Calculated properties

RbCsO (R-3m, #166); rev-vdW-DF2; exfoliation energy (E_exf) 8.4 meV/Å²
LuTe3 (Cmcm, #63); r²SCAN+rVV10; exfoliation energy (E_exf) 23.6 meV/Å²
CuI (P4/nmm); r²SCAN+D4; exfoliation energy (E_exf) 14.1 meV/Å²
Ta2AsSe2 (R3m); r²SCAN+rVV10; exfoliation energy (E_exf) 25.7 meV/Å²
CaBr2 (R-3m, #166); r²SCAN+rVV10; exfoliation energy (E_exf) 9.9 meV/Å²
ThCBr (C2/m); r²SCAN+rVV10; exfoliation energy (E_exf) 15.0 meV/Å²
In3Te2Se2 (R-3m, #166); r²SCAN+rVV10; exfoliation energy (E_exf) 18.1 meV/Å²
SiNF (Pca21); optB86b-vdW; exfoliation energy (E_exf) 20.5 meV/Å²